Calculated properties

When GeO2 (I41/amd) is calculated with r2SCAN, the net magnetization is 0.00 μ_B/atom.
When orthorhombic UHgPb$_2$O$_8$ (Pmmm, #47) is calculated with r2SCAN, the net magnetization is 0.00 μ_B/atom.